Computed values

Compound; Symmetry; Case; Functional; Remark; Result
rutile tin dioxide; -; In on the Sn site complexed with In on the Sn site; PBE0; -; "E_bind for (In_{Sn}-In_{Sn})• from In_{Sn}× + In_{Sn}• (positive if bound) 0.26 eV; E_bind for (In_{Sn}-In_{Sn})× from In_{Sn}× + In_{Sn}× (positive if bound) 0.32 eV; E_bind for (In_{Sn}-In_{Sn})′ from In_{Sn}′ + In_{Sn}× (positive if bound) 0.24 eV; E_bind for (In_{Sn}-In_{Sn})′′ from In_{Sn}′ + In_{Sn}′ (positive if bound) -0.39 eV"
La4NiFe3O12; P-1; -; r2SCAN+U; -; "shear modulus of elasticity 75.1 GPa; Young modulus 196 GPa; Poisson's ratio ν 0.30; calculated density 6.71 g/cm³; hydrostatic bulk modulus 166 GPa; universal anisotropy index (5G_V/G_R + K_V/K_R − 6) 0.13"
HgInAlTe₄; I-4, No. 82; -; PET-MAD-S 1.6 (machine-learned potential); -; minimum optical phonon frequency ω_min at the Γ point (imaginary modes negative) 40.55 cm^-1
ScHf₃Zr₃; P6₃/m, No. 176; -; DFT (r2SCAN); -; maximum ρλ over the transport axes 24.4 ×10⁻¹⁶ Ω m²
In₃GaAlN₅; R3m, No. 160; -; DFT (PBEsol); without LO-TO splitting; highest Γ-point phonon frequency 755 cm^-1
Sr₂SbF; Cmce, No. 64; -; DFT (r2SCAN); -; calculated lowest direct bandgap 1.35 eV
TlAgThSe3; Cmcm; at 300 K; r2SCAN+rVV10; -; "κ_lat 0.57 W/(m K); lattice thermal conductivity κ_pure of isotopically pure material 0.57 W/(m K); lattice thermal conductivity κ_L for 100 nm grains 0.52 W/(m K); lattice thermal diffusivity α_L 0.39 mm²/s; heat capacity at constant volume (C_v) 1.45 MJ/(m³ K); heat-capacity-weighted anharmonic linewidth (% of frequency) 4.6"
Ba₃Bi₂O₆; I4/mmm, No. 139; -; HSE06 with spin–orbit coupling; -; "intrinsic Seebeck coefficient along the a axis at 600 K 384 μV K⁻¹; intrinsic Seebeck coefficient along the a axis at 900 K 273 μV K⁻¹"